First-principles data

Formula; Symmetry; Functional; Remark; Result
WBi; P63/m, No. 176; r2SCAN+rVV10; -; net moment 0.00 μB/formula unit
LiZnAsO4; I-4, No. 82; r2SCAN+rVV10; -; net magnetic moment 0.00 μB/formula unit
Ag3TaTe4; P-43m; r²SCAN; -; net magnetic moment 0.00 μB/formula unit
Cs2Ni(CN)3; I-4, No. 82; r²SCAN; -; total spin moment per formula unit 0.00 μB
Li2Ti2Sb2O; I4/mmm, No. 139; r²SCAN; -; total magnetic moment per formula unit 0.00 μB
RhPt6Sb; P4/mmm; r²SCAN; -; total spin moment 0.00 μB per formula unit
AuBe5-type ZrNi5; -; HSEsol; -; net magnetisation 2.03 μB per formula unit
ScWTc2; Fm-3m; r²SCAN; the magnetic order is undecided; net magnetic moment 0.26 μB/formula unit